Calculated properties

When a tetragonal Au1 Ca4 Pt3(101) slab [P4/mmm, tetragonal] (top layer a half-occupied layer of PtAu, then 2 Ca) is calculated with DFT (r2SCAN), the outer atoms move out from slab middle (Pt) is -0.38 Å and the outer atoms move out from slab middle (Au) is -0.35 Å.
When Hf4Nb2C3P3 [C2/c] is calculated with DFT (r2SCAN), the field gradient Vzz (Nb) is 1.13 ×10²¹ V/m², the field gradient's asymmetry (Nb) is 0.79, the quadrupole coupling size (Nb) is 8.74 MHz and the highest NQR line (Nb) is 1.38 MHz.
When trigonal Ca1 Mg2 Sb2 [P-3m1, trigonal] (at 8 GPa) is calculated with PET-OMAD-S (machine-learned potential) (remark: without LO-TO splitting), the highest zone-center phonon frequency is 289 cm-1.
When orthorhombic Cd2 Mg1 S3 [Cmc21, orthorhombic] is calculated with AMSET (on r²SCAN's bands), the mobility of electrons in the photodiode is 148.6 cm²/(V s) and the mobility of holes in the photodiode is 7.8 cm²/(V s).
When the InxAl1−xAs (x = 0.0625)/InxGa1−xAs (x = 0.125) heterojunction, strained to GaAs (110) is calculated with HSE06+SOC, the electron barrier from the first layer into the second is -0.232 eV, the hole barrier from the first layer into the second is -0.558 eV, the calculated first layer's gap is 1.897 eV and the calculated second layer's gap is 1.108 eV.
When a rhombohedral F6 Ni1 Pd1(0001) slab [R-3, rhombohedral] (top layer a half-occupied layer of Ni, then 3 F, from the bulk band edges) is calculated with hybrid DFT (HSE06), the surface electron affinity is 8.01 eV.
We ran DFT (r2SCAN) on zinc-blende MgSe [F-43m] and found that its electronic permittivity by r2SCAN is 4.24. In the lab, MgSe (rock-salt, Fm-3m) shows an electronic permittivity of 5.95.
We ran r²SCAN+rVV10 on the (201) surface of Sr3CdO [P4/mmm] and found that its surface energy is 0.71 J/m2.
We ran DFT (r2SCAN) on tetragonal Cu2 Pd9 W1 [P4/mmm, tetragonal] and found that its states at the Fermi level per eV per atom of its element (W 5d) is 1.20, its states at the Fermi level per eV per atom of its element (Pd 4d) is 0.78 and its states at the Fermi level per eV per atom of its element (Cu 3d) is 0.33.
We ran DFT (r2SCAN) on orthorhombic Al9 Ni3 Y2 [Cmcm, orthorhombic] and found that its colour CIELAB (L*) is 80, its colour CIELAB (a*) is -1, its colour CIELAB (b*) is 1 and its colour CIELAB (C*) is 1.
When tetragonal Cu2 In5 Zr4 [I4/mmm, tetragonal] is calculated with DFT (r2SCAN), the volume is 20.3 Å³/atom.
We ran DFT (r2SCAN) on cubic Fe1 Sc1 [Fd-3m, cubic] and found that its calculated band gap is 0.00 eV.
We ran DFT (r2SCAN) on hexagonal Pt3 Yb5 [P63/mcm, hexagonal] and found that its nearest neighbours (Yb–Pt) is 2.86 Å.
We ran mBEEF on rhombohedral F6 I1 Tl1 [R-3m, rhombohedral] and found that its hole mass (harmonic mean over directions) is 4.337 m_e.
When Sc2Au6In [C2/m] is calculated with DFT (r2SCAN), the interband ε2 (0.5 eV) is 66, the interband ε2 (0.75 eV) is 43, the interband ε2 (1 eV) is 31, the interband ε2 (1.25 eV) is 28, the interband ε2 (1.5 eV) is 23 and the interband ε2 (2 eV) is 18.
When orthorhombic N2 Pd1 Rh1 Sr2 [Pmmm, orthorhombic] is calculated with DFT (r2SCAN) (remark: metallic, and in good metals electrons carry most of the heat), the bulk over shear modulus is 2.16, the longitudinal sound speed is 5.15 km/s, the transverse sound speed is 2.76 km/s, the mean sound speed is 3.08 km/s, the Debye temperature is 346 K and the minimum lattice thermal conductivity is 0.85 W/(m K).
We ran r²SCAN+rVV10 on SrBiSe3 [C2/m] and found that its distance to the next valence band is 0.30 eV.
When orthorhombic Ag1 In1 Sb1 Se4 [Imma, orthorhombic] is calculated with r²SCAN+rVV10, the plasma frequency is 2.06 eV, the rms Fermi velocity is 3.47 ×10⁵ m/s, the resistivity times mean free path is 41.1 ×10⁻¹⁶ Ω m², the lowest plasma frequency is 1.90 eV, the highest plasma frequency is 2.20 eV and the resistivity times mean free path along best axis is 39.4 ×10⁻¹⁶ Ω m².
We ran DFT (r2SCAN) on monoclinic Al2 Mg3 Sr1 [C2/m, monoclinic] and found that its unscreened plasma energy of free electrons is 3.82 eV, its least unscreened plasma energy over polarisations is 2.87 eV, its lowest plasmon is 11.23 eV, its plasmonic quality −ε1/ε2 at 633 nm is 0.23, its sunlight absorbed by an opaque piece is 35 % and its daylight through a 10 nm film is 19 %.
When hexagonal Ge3 Sc5 [P63/mcm, hexagonal] is calculated with DFT (LDA), the formation energy is -0.93 eV/atom.
We ran r²SCAN+rVV10 on orthorhombic Cu2 Hg1 Se4 Sn1 [Pmn21, orthorhombic] (at 300 K) and found that its frequency below which heat is carried in 100 nm grains (50%) is 34 cm-1 and its frequency below which heat is carried in 100 nm grains (90%) is 94 cm-1.
We ran r²SCAN with HSE06 band edges on an O vacancy defect (Vac_O) in monoclinic Ca4 O5 Sr1 [C2/m, monoclinic] (site 2c at 0 0 0.5) (remark: further charges may be stable) and found that its zero phonon line (electron capture at charge +2) is 2.87 eV, its relaxation energy (electron capture at charge +2) is 0.83 eV, its mean phonon energy (electron capture at charge +2) is 52 meV, its lower bound on the Huang Rhys factor (electron capture at charge +2) is 15.8, its classical barrier to nonradiative capture (electron capture at charge +2) is 1.26 eV and its emission peak if radiative (electron capture at charge +2) is 2.04 eV.
We ran vdW-DF3-opt2 on the (100) surface of RbCaSb [P4/nmm] (13.3 Å film) (remark: doubtful: it includes the strain energy of another functional's geometry) and found that its surface energy is 0.51 J/m2.
We ran r²SCAN with HSE06 band edges on O-site Cl (Cl_O) in rhombohedral La6 O12 W1 [R-3, rhombohedral] (site 18f at 0.04 0.86 0.89) and found that its unpaired electrons (charge +1) is 0.00 and its unpaired electrons (charge 0) is 1.